DFT results

r2SCAN gives the silver copper gallium sulfide AgCu2GaS4 (space group Pmn2_1) a heat of formation of -0.41 eV atom⁻¹. r2SCAN gives Cs2RuCl6 (space group Fm-3m) (remark: doubtful: the run may have ended in a false, metastable or unconverged electronic or spin state) a theoretical band gap E_g of 0.00 eV. HSE06 gives chalcopyrite-type NaPN2 a theoretical band gap E_g of 6.16 eV. r²SCAN+rVV10 predicts that Y5BiSe4 (space group C2/m) has a σ_abs/V for a small spherical nanoparticle in water at λ = 400–700 nm of 24 μm²/μm³ and a σ_abs/V for a small spherical nanoparticle in water at λ = 700–1350 nm of 17 μm²/μm³.